Computed values

Y5Sc4 in P6_3/mcm; r2SCAN meta-GGA; Fermi-level DOS projected onto Y 4d orbitals (per eV per Y atom) 0.97; Fermi-level DOS projected onto Sc 3d orbitals (per eV per Sc atom) 0.80
La8CoNiIr2 in Cmmm; r2SCAN meta-GGA; Fermi-level DOS projected onto La 5d orbitals (per eV per La atom) 0.81; Fermi-level DOS projected onto La 4f orbitals (per eV per La atom) 0.074; Fermi-level DOS projected onto Co 3d orbitals (per eV per Co atom) 0.24; Fermi-level DOS projected onto Ni 3d orbitals (per eV per Ni atom) 0.15; Fermi-level DOS projected onto Ir 5d orbitals (per eV per Ir atom) 0.12